Calculated properties

- La9Co2NiBi3 in P-3m1, +2.4% uniaxial strain along [1-100]: r2SCAN meta-GGA cell volume per atom 30.9 Å³/atom
- LiMgAg3 in P21/m: r2SCAN meta-GGA net magnetization 0.00 μB per atom
- Fe-Co-Al compound FeCo2Al3 in I4/mmm: r2SCAN meta-GGA C44 161.4 GPa, νH 0.210, longitudinal wave speed cL in a polycrystal 7.903 km s⁻¹, transverse sound velocity vt of the polycrystalline aggregate 4.788 km s⁻¹, θD from elastic constants 701.8 K
- strontium indium rhodium oxide (Sr3InRhO6) in R-3c, substitutional iron impurity at the rhodium site (Fe(Rh)): HSE06 hybrid DFT (+/0) donor level above the valence band 0.05 eV, (+/0) donor level below the conduction band 3.26 eV